Q: What does PBEsol on HSE06 bands give for conduction electrons in GaN?
A: The drift mobility at 300 K (a) is 1800 cm²/(V s) and the drift mobility at 300 K (c) is 1700 cm²/(V s).